Calculated properties

HfBa2OS3 [Immm, no. 71]; r²SCAN; heat of formation: -2.6 eV atom⁻¹